Computed values

| formula | space group | theory | remark | mixing enthalpy with respect to Cmmm Ni$_5$Sn and Cmmm Ni$_5$Si [meV atom⁻¹] |
|---|---|---|---|---|
| SnNi$_{10}$Si | C2/m | AM05 | doubtful: it includes the strain energy of another functional's geometry | 23.32 |